crystal  space group  functional  ρλ figure of merit along the worst transport axis [×10⁻¹⁶ Ω m²]
PtIr₂Ge₄  C2/m  r²SCAN  44.2